First-principles data

MnAu₃, film, in (100) orientation,, approximately 8 Å thick, with Cu on the outermost Au sites; WC; average DOS within approximately ±0.2 eV of the Fermi level: 0.436 states/eV per atom; spin polarization ratio near the Fermi energy: -31.05 %; highest spin moment of any atom: 4.491 Bohr magnetons
MgY₂ (I4/mmm), in the unit cell of MgLa₂; DFT (PBEsol); average DOS within approximately ±0.2 eV of the Fermi level: 1.643 states/eV per atom; Fermi velocity averaged over the Fermi surface: 1.831 10⁵ m/s; modulus of rigidity (Hill average): 20.13 GPa; VRH-averaged elastic modulus E: 48.94 GPa; elastic stiffness coefficient c11: 42.97 GPa; elastic stiffness coefficient c12: 21.00 GPa